Computed values

r2SCAN meta-GGA predicts that ordered Cd0.5Zn0.5S (110) [Pmn2_1, No. 31] (6.8 Å film) has a surface ionization potential of 6.21 eV.